Calculations on amorphous ZrTiLaSrOx (Zr:Ti:La:Sr = 41:25:23:11) with r2SCAN+rVV10 (remark: a learned potential made the glass; this method failed its lab check; its conductivities tend to be low) yield a 100 K thermal conductivity by the Allen-Feldman (AF) method of 0.419 W/mK, a 150 K thermal conductivity by the Allen-Feldman (AF) method of 0.581 W/mK, a 200 K thermal conductivity by the Allen-Feldman (AF) method of 0.697 W/mK, a 250 K thermal conductivity by the Allen-Feldman (AF) method of 0.778 W/mK, a 400 K thermal conductivity by the Allen-Feldman (AF) method of 0.907 W/mK and a 500 K thermal conductivity by the Allen-Feldman (AF) method of 0.946 W/mK.
With r2SCAN+rVV10, we obtain for amorphous AlSrOx (Al:Sr = 74:26) (remark: a learned potential made the glass; this method failed its lab check; its conductivities tend to be low) a 600 K thermal conductivity by the Allen-Feldman (AF) method of 1.14 W/mK.
Calculations on amorphous SiBaOx (Si:Ba = 74:26) with r2SCAN+rVV10 (remark: a learned potential made the glass; this method failed its lab check; its conductivities tend to be low) yield a 600 K thermal conductivity by the Allen-Feldman (AF) method of 0.758 W/mK.
With r2SCAN+rVV10, we obtain for amorphous Sb13Te87 (remark: a learned potential made the glass; this method failed its lab check; its conductivities tend to be low) a 100 K thermal conductivity by the Allen-Feldman (AF) method of 0.141 W/mK, a 150 K thermal conductivity by the Allen-Feldman (AF) method of 0.147 W/mK, a 200 K thermal conductivity by the Allen-Feldman (AF) method of 0.148 W/mK, a 250 K thermal conductivity by the Allen-Feldman (AF) method of 0.149 W/mK, a 400 K thermal conductivity by the Allen-Feldman (AF) method of 0.150 W/mK and a 500 K thermal conductivity by the Allen-Feldman (AF) method of 0.151 W/mK.
Calculations on amorphous Zr63Hf37 oxide with r2SCAN+rVV10 (remark: a learned potential made the glass; this method failed its lab check; its conductivities tend to be low) yield a 100 K thermal conductivity by the Allen-Feldman (AF) method of 0.454 W/mK, a 150 K thermal conductivity by the Allen-Feldman (AF) method of 0.646 W/mK, a 200 K thermal conductivity by the Allen-Feldman (AF) method of 0.787 W/mK, a 250 K thermal conductivity by the Allen-Feldman (AF) method of 0.888 W/mK, a 400 K thermal conductivity by the Allen-Feldman (AF) method of 1.05 W/mK and a 500 K thermal conductivity by the Allen-Feldman (AF) method of 1.09 W/mK.
Calculations on amorphous Zr-La-O-N (cation ratio Zr:La = 92:8, N/(N+O) = 0.12) with r2SCAN+rVV10 (remark: a learned potential made the glass; this method failed its lab check; its conductivities tend to be low) yield a 600 K thermal conductivity by the Allen-Feldman (AF) method of 1.15 W/mK.
With r2SCAN+rVV10, we obtain for amorphous Ge16S84 (remark: a learned potential made the glass; this method failed its lab check; its conductivities tend to be low) a 100 K thermal conductivity by the Allen-Feldman (AF) method of 0.136 W/mK, a 150 K thermal conductivity by the Allen-Feldman (AF) method of 0.148 W/mK, a 200 K thermal conductivity by the Allen-Feldman (AF) method of 0.154 W/mK, a 250 K thermal conductivity by the Allen-Feldman (AF) method of 0.158 W/mK, a 400 K thermal conductivity by the Allen-Feldman (AF) method of 0.162 W/mK and a 500 K thermal conductivity by the Allen-Feldman (AF) method of 0.163 W/mK.
With r2SCAN+rVV10, we obtain for amorphous In16As7Se77 (remark: a learned potential made the glass; this method failed its lab check; its conductivities tend to be low) a 600 K thermal conductivity by the Allen-Feldman (AF) method of 0.154 W/mK.
Calculations on amorphous ZrHfNbSrOx (Zr:Hf:Nb:Sr = 36:26:23:15) with r2SCAN+rVV10 (remark: a learned potential made the glass; this method failed its lab check; its conductivities tend to be low) yield a 600 K thermal conductivity by the Allen-Feldman (AF) method of 0.944 W/mK.
With r2SCAN+rVV10, we obtain for amorphous Al90Sc10 oxynitride with 27% N (remark: a learned potential made the glass; this method failed its lab check; its conductivities tend to be low) a 100 K thermal conductivity by the Allen-Feldman (AF) method of 0.559 W/mK, a 150 K thermal conductivity by the Allen-Feldman (AF) method of 0.897 W/mK, a 200 K thermal conductivity by the Allen-Feldman (AF) method of 1.16 W/mK, a 250 K thermal conductivity by the Allen-Feldman (AF) method of 1.35 W/mK, a 400 K thermal conductivity by the Allen-Feldman (AF) method of 1.66 W/mK and a 500 K thermal conductivity by the Allen-Feldman (AF) method of 1.77 W/mK.
With r2SCAN+rVV10, we obtain for amorphous Ge5S50Te45 (remark: a learned potential made the glass; this method failed its lab check; its conductivities tend to be low) a 600 K thermal conductivity by the Allen-Feldman (AF) method of 0.146 W/mK.
With r2SCAN+rVV10, we obtain for amorphous SiPAlOx (Si:P:Al = 69:21:10) (remark: a learned potential made the glass; this method failed its lab check; its conductivities tend to be low) a 600 K thermal conductivity by the Allen-Feldman (AF) method of 1.09 W/mK.
With r2SCAN+rVV10, we obtain for amorphous Ga22Se78 (remark: a learned potential made the glass; this method failed its lab check; its conductivities tend to be low) a 100 K thermal conductivity by the Allen-Feldman (AF) method of 0.141 W/mK, a 150 K thermal conductivity by the Allen-Feldman (AF) method of 0.149 W/mK, a 200 K thermal conductivity by the Allen-Feldman (AF) method of 0.153 W/mK, a 250 K thermal conductivity by the Allen-Feldman (AF) method of 0.155 W/mK, a 400 K thermal conductivity by the Allen-Feldman (AF) method of 0.157 W/mK and a 500 K thermal conductivity by the Allen-Feldman (AF) method of 0.157 W/mK.
With r2SCAN+rVV10, we obtain for amorphous hafnium titanium oxide (Ti/(Hf+Ti) = 0.38) (remark: a learned potential made the glass; this method failed its lab check; its conductivities tend to be low) a 600 K thermal conductivity by the Allen-Feldman (AF) method of 1.03 W/mK.
Calculations on amorphous TiNbHfOx (Ti:Nb:Hf = 60:26:14) with r2SCAN+rVV10 (remark: a learned potential made the glass; this method failed its lab check; its conductivities tend to be low) yield a 100 K thermal conductivity by the Allen-Feldman (AF) method of 0.442 W/mK, a 150 K thermal conductivity by the Allen-Feldman (AF) method of 0.642 W/mK, a 200 K thermal conductivity by the Allen-Feldman (AF) method of 0.792 W/mK, a 250 K thermal conductivity by the Allen-Feldman (AF) method of 0.900 W/mK, a 400 K thermal conductivity by the Allen-Feldman (AF) method of 1.08 W/mK and a 500 K thermal conductivity by the Allen-Feldman (AF) method of 1.14 W/mK.
Calculations on amorphous La59Si36Al5 oxynitride with 21% N with r2SCAN+rVV10 (remark: a learned potential made the glass; this method failed its lab check; its conductivities tend to be low) yield a 600 K thermal conductivity by the Allen-Feldman (AF) method of 0.751 W/mK.
Calculations on amorphous AlBSiOx (Al:B:Si = 58:23:19) with r2SCAN+rVV10 (remark: a learned potential made the glass; this method failed its lab check; its conductivities tend to be low) yield a 600 K thermal conductivity by the Allen-Feldman (AF) method of 1.26 W/mK.
With r2SCAN+rVV10, we obtain for amorphous Ge40As22Se38 (remark: a learned potential made the glass; this method failed its lab check; its conductivities tend to be low) a 100 K thermal conductivity by the Allen-Feldman (AF) method of 0.177 W/mK, a 150 K thermal conductivity by the Allen-Feldman (AF) method of 0.191 W/mK, a 200 K thermal conductivity by the Allen-Feldman (AF) method of 0.196 W/mK, a 250 K thermal conductivity by the Allen-Feldman (AF) method of 0.199 W/mK, a 400 K thermal conductivity by the Allen-Feldman (AF) method of 0.203 W/mK and a 500 K thermal conductivity by the Allen-Feldman (AF) method of 0.203 W/mK.
Calculations on amorphous Hf92La8 oxide with r2SCAN+rVV10 (remark: a learned potential made the glass; this method failed its lab check; its conductivities tend to be low) yield a 600 K thermal conductivity by the Allen-Feldman (AF) method of 1.00 W/mK.
Calculations on amorphous BSiZrOx (B:Si:Zr = 61:28:11) with r2SCAN+rVV10 (remark: a learned potential made the glass; this method failed its lab check; its conductivities tend to be low) yield a 100 K thermal conductivity by the Allen-Feldman (AF) method of 0.324 W/mK, a 150 K thermal conductivity by the Allen-Feldman (AF) method of 0.424 W/mK, a 200 K thermal conductivity by the Allen-Feldman (AF) method of 0.497 W/mK, a 250 K thermal conductivity by the Allen-Feldman (AF) method of 0.552 W/mK, a 400 K thermal conductivity by the Allen-Feldman (AF) method of 0.666 W/mK and a 500 K thermal conductivity by the Allen-Feldman (AF) method of 0.716 W/mK.
With r2SCAN+rVV10, we obtain for amorphous Ge27Se73 (remark: a learned potential made the glass; this method failed its lab check; its conductivities tend to be low) a 600 K thermal conductivity by the Allen-Feldman (AF) method of 0.143 W/mK.
With r2SCAN+rVV10, we obtain for amorphous Al68Mg32 oxynitride with 17% N (remark: a learned potential made the glass; this method failed its lab check; its conductivities tend to be low) a 600 K thermal conductivity by the Allen-Feldman (AF) method of 1.77 W/mK.
Calculations on amorphous ZnInMgOx (Zn:In:Mg = 51:33:16) with r2SCAN+rVV10 (remark: a learned potential made the glass; this method failed its lab check; its conductivities tend to be low) yield a 100 K thermal conductivity by the Allen-Feldman (AF) method of 0.435 W/mK, a 150 K thermal conductivity by the Allen-Feldman (AF) method of 0.568 W/mK, a 200 K thermal conductivity by the Allen-Feldman (AF) method of 0.659 W/mK, a 250 K thermal conductivity by the Allen-Feldman (AF) method of 0.721 W/mK, a 400 K thermal conductivity by the Allen-Feldman (AF) method of 0.814 W/mK and a 500 K thermal conductivity by the Allen-Feldman (AF) method of 0.841 W/mK.
With r2SCAN+rVV10, we obtain for amorphous In-Zn-Sn-O (cation ratio In:Zn:Sn = 36:36:28) (remark: a learned potential made the glass; this method failed its lab check; its conductivities tend to be low) a 600 K thermal conductivity by the Allen-Feldman (AF) method of 0.875 W/mK.